Crystal; Symmetry; Functional; Result
C4H4AgN3O2; Pca2_1; r2SCAN+rVV10; "pressure derivative of the band gap -87.2 meV/GPa; calculated hydrostatic deformation potential of the gap (dE_g/dlnV) 1.72 eV; bulk modulus 19.7 GPa"
C18H12N2O4Zn; P-1; r2SCAN+rVV10; "pressure derivative of the band gap 124 meV/GPa; calculated hydrostatic deformation potential of the gap (dE_g/dlnV) -1.27 eV; calculated change in the smallest direct energy gap per unit volumetric strain -1.27 eV; bulk modulus 10.2 GPa"
AgCuF6; R-3; r2SCAN meta-GGA; "pressure derivative of the band gap 29.4 meV/GPa; calculated hydrostatic deformation potential of the gap (dE_g/dlnV) -0.81 eV; calculated change in the smallest direct energy gap per unit volumetric strain -0.28 eV; volume dependence of the magnetic moment, ∂ln m/∂ln V -0.61; bulk modulus 27.7 GPa"
C10H8BiCl3N2; P-1; r2SCAN+rVV10; "pressure derivative of the band gap -90.0 meV/GPa; calculated hydrostatic deformation potential of the gap (dE_g/dlnV) 1.20 eV; calculated change in the smallest direct energy gap per unit volumetric strain 1.20 eV; bulk modulus 13.3 GPa"